First-principles data

PbO2 (space group Pnma) was studied in r2SCAN, where its interband onset equals 0.48 eV, its sunlight absorbed by an opaque piece equals 77 %, its daylight through a 10 nm film equals 67 %, its width of hyperbolic range equals 0.00 eV and its mean interband ε2 from 800 to 2500 nm equals 2.3.